Computed values

| compound | case | functional | computed band gap [eV] |
|---|---|---|---|
| Hf3Al2 | (100) film, about 11 Å thick | PBEsol | 0.00 |